Calculated properties

Compound	Symmetry	Method	Result
KInBiH	P3m1	DFT-LDA	volume of the unit cell 106.8 Å³; number of atoms in the cell 4; volume per atom 26.70 Å³
CuHgInTe3	Cm	r2SCAN+rVV10	volume of the unit cell 376.4 Å³; number of formula units Z 2
B5NAs4	R3m	r²SCAN	volume of the unit cell (hexagonal axes, 30 atoms) 367.5 Å³; volume per atom 12.25 Å³
Al4TeSeS2	P3m1	MACE-MPA-0+D3(BJ) (machine-learned potential)	volume of the unit cell 192.5 Å³; number of atoms in the cell 8